DFT results

Task: estimate the DFT-r2SCAN result for a neutral O vacancy in BaB2S3O13 in Pnma, no. 62 (O-rich growth conditions, 4c site at fractional coordinates (0.05, 0.25, 0.96)).
Answer: formation energy before geometry optimization 2.57 eV and Δμ_tot 0.0 μ_B